Simulation summary

Nb$_{10}$C$_7$ (C2/m, no. 12) | r²SCAN | volume of the conventional unit cell: 442.3 Å³ | number of atoms in the cell: 34 | volume per atom: 13.01 Å³
Y$_8$AsPS$_4$ (Amm2, no. 38) | r²SCAN | volume of the unit cell: 650.4 Å³ | number of formula units Z: 2 | volume per atom: 23.23 Å³
Cd$_4$Hg$_2$SeS$_5$ (P3m1, no. 156) | PET-OMat-S (machine-learned potential) | conventional cell volume (Z = 1): 324.3 Å³
K$_2$Ag (P6/mmm, no. 191) | GGA-PBEsol | volume of the unit cell: 108.6 Å³ | number of formula units Z: 1 | volume per atom: 36.19 Å³